Simulation summary

Formula; Space group; measured; Method; Result
monoclinic Na2NiCl5; P2_1/m; -; r²SCAN+U+rVV10; computed lowest direct bandgap 0.59 eV
trigonal PbCrReO6; P312; -; r²SCAN+U; "computed lowest direct bandgap 1.25 eV; computed energy gap including spin-orbit interaction 1.00 eV"
(C4H8N10)Cl2·2H2O; P-1; -; hybrid DFT (HSE06); "computed lowest direct bandgap 3.44 eV; computed energy gap including spin-orbit interaction 3.37 eV"
inverse spinel CuGa2O4; P4_122; -; hybrid DFT (HSE06); computed lowest direct bandgap 3.51 eV
rhombohedral Na3GaCr3O8; R-3m; -; hybrid DFT (HSE06); computed lowest direct bandgap 0.83 eV
tetragonal ScGeTaO6; P4_2nm; -; hybrid DFT (HSE06); "computed lowest direct bandgap 4.06 eV; computed energy gap including spin-orbit interaction 4.06 eV; computed lowest direct bandgap including spin-orbit interaction 4.06 eV"
C4H16Cl2N8NiS4; I4; -; hybrid DFT (HSE06); computed lowest direct bandgap 3.72 eV
monoclinic MgNbF6; C2/m; -; hybrid DFT (HSE06); computed lowest direct bandgap 2.37 eV
triclinic Li2USnCl8; P-1; -; hybrid DFT (HSE06); computed lowest direct bandgap 2.77 eV
hexagonal CsICl2; P6_3/mmc; CsICl2 (R-3m): density = 3.86 g/cm³; HSE06+D3; "computed lowest direct bandgap 3.77 eV; computed energy gap including spin-orbit interaction 3.25 eV; crystal density 3.82 g/cm³; signed distance to the hull of all other phases (positive above) 132 meV per atom"
C12H12FN5O3; P-1; -; hybrid DFT (HSE06); "computed lowest direct bandgap 4.52 eV; computed energy gap including spin-orbit interaction 4.47 eV"
orthorhombic USc2C3; Immm; -; hybrid DFT (HSE06); "computed lowest direct bandgap 0.22 eV; computed energy gap including spin-orbit interaction 0.07 eV; computed lowest direct bandgap including spin-orbit interaction 0.07 eV"